DFT (PBEsol) gives the titanium cobalt ruthenium germanide Ti2CoRuGe2 (Pmc21) a unit cell volume (12 atoms) of 169.5 Å³ and a volume per atom of 14.12 Å³.

HSE06 hybrid DFT predicts that Mg2SnSe4 (Fd-3m) has a unit cell volume of 1378 Å³, a number of formula units Z of 8 and a volume per atom of 24.60 Å³.

DFT (PBEsol) predicts that 4H-germanium has a unit cell volume (8 atoms) of 183.8 Å³.

r2SCAN+rVV10 predicts that α-bismuth oxide has a unit cell volume (20 atoms) of 325.2 Å³.

r2SCAN+rVV10 gives the cesium copper aluminum bromide CsCuAl2Br8 (P-3) a unit cell volume of 358.2 Å³, a number of atoms in the cell of 12 and a volume per atom of 29.85 Å³.

r2SCAN+rVV10 gives Hf2ZrS4Te2 (P-3m1) a unit cell volume (9 atoms) of 226.1 Å³.

DFT (PBEsol) gives wurtzite lanthanum nitride (P63mc) a unit cell volume (4 atoms) of 85.22 Å³.

r2SCAN meta-GGA gives Mo3Cr5 intermetallic (Cmmm) a unit cell volume of 228.0 Å³, a number of formula units Z of 2 and a volume per atom of 14.25 Å³.